DFT results

1. Cd4S2SeTe (P3m1): HSE06 volume of the unit cell 229.5 Å³, number of formula units Z 1, volume per atom 28.68 Å³
2. Cs3KAg2Bi2 (Pm): PBE volume of the unit cell 351.7 Å³, number of formula units Z 1
3. VCrMo4N6 (P3m1): PBE volume of the conventional unit cell (Z = 1) 114.6 Å³
4. BaSrTi2O6 (P4mm): rigid-ion Morse (force field) (remark: doubtful) unit cell volume 124.5 Å³, number of atoms in the cell 10, volume per atom 12.45 Å³
5. MgPbSSe (C2/m): HSE06 cell volume 373.7 Å³, number of formula units Z 4
6. NO2SbSr (Ima2): LDA unit cell volume (Z = 4) 264.4 Å³
7. CuNi2Pt2Ru3 (I4mm): PBEsol unit cell volume (16 atoms) 205.8 Å³, volume per atom 12.87 Å³
8. F6HfK2 (C2/c): r2SCAN volume of the unit cell 512.6 Å³, number of formula units Z 4
9. hexagonal close-packed Al: LDA unit-cell volume (2 atoms) 31.56 Å³
10. Fe7Ni (Pmmm): PET-OMat-S (machine-learned potential) unit cell volume (8 atoms) 92.11 Å³
11. Ca3GaO12ScSi3 (Ia-3): r2SCAN+U unit cell volume (160 atoms) 1776 Å³
12. Au7Cu (Im-3m): r2SCAN cell volume (16 atoms) 272.3 Å³, volume per atom 17.02 Å³